Simulation summary

| Crystal | Space group | System | Theory | Result |
|---|---|---|---|---|
| AgPtAsS2 | Cmc21 | (010) surface, ending in Ag over S | r²SCAN | surface energy 0.6 J/m² |
| Ca3Pt4Ga4 | I-42m | mercury-for-gallium substitution, 1 in 12 | LDA | density of states within about 0.4 eV of the Fermi level 0.369 states/eV per atom |